First-principles data

| compound | space group | case | measured | theory | result |
|---|---|---|---|---|---|
| Rb2CaUS4 | #10 | - | - | r2SCAN+rVV10 | nearest neighbours (U–S) 2.68 Å; nearest neighbours (Ca–S) 2.84 Å; nearest neighbours (Rb–S) 3.26 Å |
| chalcopyrite silver aluminum ditelluride | - | tellurium vacancy (VTe), at the allowed chemical potentials that minimize its formation energy | - | r2SCAN+rVV10 with HSE06 band edges | formation energy with Fermi level in mid gap 2.18 eV |
| Mn2NiSe4 bilayer | - | - | - | r2SCAN+rVV10 | shear stiffness 17.5 GPa/nm; gap between the layers' outermost nuclei 2.691 Å |
| BaAg2PtAu | #107 | - | - | rMS-RPBEl | density of states within about 0.2 eV of the Fermi level 0.329 states/eV per atom |
| CsRbV2Br8 | #148 | - | - | r2SCAN+U+rVV10 | effective density of valence states at 300 K 5.5e+20 per cm³; distance to the next valence band of its spin 0.01 eV; distance to the valence top of the other spin 1.17 eV |
| columbite cobalt(II) niobate | - | - | static permittivity 20.5 (ceramic, microwave frequency) | r2SCAN+rVV10, with HSE06's ε∞ | static dielectric constant 23.7 |
| wurtzite gallium mononitride | #186 | beryllium–magnesium complex (BeGa–MgGa) | - | HSE06 | metastable transition level above valence band (0/-1) 0.31 eV; metastable transition level below conduction band (0/-1) 2.89 eV |
| Y12Co6In | Im-3 | - | - | r2SCAN + spin-orbit coupling | orbital moments (spins along a, Y) -0.004 μB; orbital moments (spins along a, Co) 0.047 μB |